First-principles data

Calculations on Pd2BiTe2 in P63/mmc, #194 with r²SCAN+rVV10 yield a unit cell volume of 238.1 Å³ and a number of formula units Z of 2. With PBEsol, we obtain for Al3InN2Sb2 in R3m, #160 a unit cell volume (hexagonal axes) of 471.0 Å³ and a number of formula units Z of 3.